{"compound": "Zr₈MgPb₇O₂₄", "space_group": "P1", "method": "B3LYP", "remark": "without LO-TO splitting", "highest phonon wavenumber at q = 0 (without LO–TO splitting) [1/cm]": 785}
{"compound": "C₉H₁₅NO", "space_group": "P2₁", "method": "HSE", "theoretical band gap [eV]": 6.41}